Calculated properties

a dielectric-dependent hybrid + SOC run on β-Al0.25In0.25Ga1.5O3/β-Al1.25In0.5Ga0.25O3 on β-Ga2O3(−201) (remark: this method failed a lab check: barrier for holes) finished: valence band lineup (β-Al₀.₂₅In₀.₂₅Ga₁.₅O₃ measured from β-Al₁.₂₅In₀.₅Ga₀.₂₅O₃) = 0.012 eV
r2SCAN meta-GGA run on Na2U2O7 (C2/m) finished: E_above_hull = 0.0 meV/atom, cohesive energy = 6.02 eV/atom, crystal density = 6.56 g/cc, SOC-corrected formation energy = -3.057 eV/atom [experimental value: Na2U2O7 (clarkeite, R-3m): density 6.39 g/cm³; Na2U2O7 (phase not stated): formation enthalpy -3203.8 kJ/mol (powder, 298.15 K, solution calorimetry)]
r2SCAN meta-GGA run on Sr2Ru2Al2B (I4/mmm) finished: rigidity modulus = 41.9 GPa, Young's modulus of elasticity = 97.7 GPa
r2SCAN meta-GGA run on Ni3Ir2Pt2 (C2/m) finished: ωp = 4.61 eV, √⟨v_F²⟩ = 3.12 ×10⁵ m/s, product of electrical resistivity ρ and carrier mean free path λ = 8.22 ×10⁻¹⁶ Ω m², smallest intraband plasma frequency = 4.14 eV, maximum plasma frequency = 4.97 eV, ρ × λ (best axis) = 7.04 ×10⁻¹⁶ Ω m²
r2SCAN meta-GGA run on PNbO₄ (I4₁/a, tetragonal) finished: formation energy = -2.16 eV/atom
r2SCAN meta-GGA run on Rb₂K₂IrO₄ (C2/m, monoclinic) finished: conduction-band effective mass at 6° from the normal to the (001) plane = 4.0 m_0, effective mass mn* for electrons 6° away from the a axis = 22 m_0, electron effective mass me* along the b direction = 37 m_0
r2SCAN meta-GGA run on Cu₆WSiS₈ (P6₃mc, hexagonal), 300 K finished: grain-interior phonon thermal conductivity parallel to a at 100 nm grain size = 2.3 W/m·K, b-axis κph within one 100 nm crystallite = 2.3 W/m·K, lattice thermal conductivity κL of an individual 100 nm crystallite along the c axis = 2.0 W/m·K
r2SCAN+rVV10 shifted to the HSE06 gap run on CsAgTe₂ (C2/m, monoclinic) finished: n(0) = 2.86, electronic part of the relative permittivity (εel) = 8.16, RI at 589 nm = 2.91, double refraction at long wavelengths = 1.020, birefringence at a wavelength of 589 nm = 1.219, direct optical absorption onset E_onset at 1 μm⁻¹ = 1.00 eV
r2SCAN+rVV10 run on F-43m ZnTe(110) on I-42d CuGaTe2(110) finished: valence band lineup (ZnTe measured from CuGaTe₂) = -0.55 eV
r2SCAN meta-GGA run on wurtzite gallium(III) arsenide (P6₃mc, hexagonal) finished: E_above_hull = 11 meV/atom, cohesive energy = 3.30 eV/atom, crystal density = 5.28 g/cc [experimental value: GaAs (F-43m): cohesive energy 156 kcal/mol (four-coordinate structure), density 5.32 g/cm³ (semi-insulating)]
r2SCAN meta-GGA run on Pd₂RhGe (Fmmm, orthorhombic) finished: elastic stiffness C44 = 50.5 GPa, elastic stiffness C55 = 61.0 GPa, elastic stiffness C66 = 65.4 GPa
r2SCAN+rVV10 run on CsLaZnTe₃ (Cmcm, orthorhombic) finished: E_above_hull = 0.0 meV/atom, cohesive energy = 3.72 eV/atom, crystal density = 5.22 g/cc, SOC-corrected formation energy = -1.348 eV/atom [experimental value: density 5.248 g/cm³ (orthorhombic, 153 K, calculated from X-ray cell)]